Ru5Pt3Al8 [Pm-3m, #221]
functional: GGA-PBEsol
real part of the complex refractive index at 193 nm: 2.486
k (193 nm): 1.456

BaSrAg2Te2F2 [P4mm], Tm on Ag's site
functional: DD-RSH-CAM
remark: further charges may be stable; 4f levels left out
double donor level (2+/+) above Ev: 2.04 eV
double donor level (2+/+) below Ec: 0.83 eV
donor level (+/0) above Ev: 2.21 eV
donor level (+/0) below Ec: 0.65 eV
transition level (0/2-) above Ev: 2.57 eV
transition level (0/2-) below Ec: 0.29 eV

CaIn2As2O7 [R32, #155]
functional: r²SCAN
largest electronic linear electro-optic coefficient r^el: 1.01 pm/V

P63/mcm Zr5Al3C(10-10) on P42/mnm TiO2(100)
functional: r2SCAN+rVV10
minimum atom–atom distance between film and substrate: 1.82 Å
interface dipole: -0.84 eV

K5Ti3F14 [P4/mnc, #128]
functional: r2SCAN+U
average QTAIM atomic volume of K: 19.6 Å^3
average QTAIM atomic volume of Ti: 8.0 Å^3
average QTAIM atomic volume of F: 16.1 Å^3

amorphous Hf64Mg19Nb10Al7 oxide
functional: r2SCAN+rVV10
remark: a learned potential made the glass
optical dielectric constant: 4.19
static relative permittivity: 19.1

Hf5Bi4 [I4/m]
functional: r2SCAN+rVV10
cell volume per atom: 25.8 Å³ per atom

Pt2ZnIn [I4/mmm, #139]
functional: r²SCAN
ħω_p: 7.33 eV
root mean square (RMS) electron velocity on the Fermi surface: 12.1 ×10⁵ m/s
ρλ: 11.6 ×10⁻¹⁶ Ω m²
smallest principal plasma frequency: 6.16 eV
plasma frequency along the direction where it is highest: 9.24 eV
product of bulk resistivity and mean free path (ρ0λ) along the optimal axis: 7.38 ×10⁻¹⁶ Ω m²